Computed values

orthorhombic Be3ZnTe4 in #31 was studied in r2SCAN+rVV10, where its net magnetic moment equals 0.00 μB per formula unit.
cubic AlCo7 in #225 was studied in SCAN, where its total spin moment equals 11.04 μB/formula unit.
Within r2SCAN+D3(BJ), monoclinic VMo2Se5Te in #8 (remark: another spin order may be lower) is found to have a total magnetic moment of 0.91 μB per formula unit.
Within RPBE, rhombohedral CuSiO3·H2O in #148 (remark: in its own antiferromagnetic order) is found to have a magnetic moment of 0.00 μB/formula unit.
hexagonal V3CsF9 in #191 was studied in r2SCAN+U, where its net moment equals 7.00 μB/formula unit.
Within r2SCAN+U, rhombohedral NaMgFeS3O12 in #161 is found to have a magnetic moment per formula unit of 0.00 μB.
cubic MnBa2TeO6 in #225 was studied in r2SCAN+U, where its net moment m per formula unit equals 0.00 Bohr magnetons.
tetragonal rubidium copper trichloride in #127 was studied in DFT (r2SCAN), where its magnetic moment per formula unit equals 0.00 μB.
orthorhombic Ta3HfSi2 in #42 was studied in DFT (r2SCAN), where its total spin moment equals 0.00 μB per formula unit.
Within DFT (PBEsol), Ti3VO6 in R3 is found to have a net moment m per formula unit of 1.01 Bohr magnetons.
Ba3Hf2O7 in I4/mmm was studied in DFT (r2SCAN), where its net moment per formula unit equals 0.00 μB.
Within DFT (r2SCAN), hexagonal Al6Ga2Fe in #189 is found to have a total magnetic moment per formula unit of 0.00 μB.
Li5AgAs2 in P-6m2 was studied in hybrid DFT (HSE06), where its magnetic moment per formula unit equals 0.00 μB.
Within r2SCAN+rVV10, hexagonal Al3V2C in #194 is found to have a total magnetic moment of 0.00 μB per formula unit.
Within DFT (PBEsol), orthorhombic WVO4 in #31 (remark: another spin order may be lower) is found to have a magnetic moment per formula unit of 1.45 μB.
infinite-layer FeCaO2 in #123 was studied in DFT (PBE) (remark: other calculations of this phase find no net moment), where its total spin moment per formula unit equals 3.07 μB.